Calculated properties

With PET-OMAD-S (machine-learned potential), we obtain for InGa3As2Sb2 (Pm) a cell volume V of 215.2 Å³ and a number of formula units Z of 1.
Calculations on Zr2O (Pnnm) with r2SCAN yield a volume of the unit cell of 95.28 Å³ and a number of atoms in the cell of 6.
Calculations on BaPtZnIn (R3m) with HSE06 yield a unit cell volume (hexagonal axes, 12 atoms) of 323.4 Å³.
Calculations on LuCuSe2 (P3m1) with r2SCAN yield a unit cell volume of 88.92 Å³, a number of formula units Z of 1 and a volume per atom of 22.23 Å³.
With r²SCAN0+SOC, we obtain for Ge4SnTe5 (Immm) a volume of the unit cell (20 atoms) of 550.8 Å³.
With PBEsol, we obtain for AgHS (Pmc2_1) a cell volume V of 197.4 Å³ and a number of formula units Z of 4.
With r2SCAN, we obtain for CaIr2GaSi (P4/nmm) a unit cell volume (10 atoms) of 172.3 Å³ and a volume per atom of 17.23 Å³.
Calculations on SnGe3Pb6 (I-4m2) with r2SCAN yield a cell volume of 705.0 Å³ and a number of formula units Z of 2.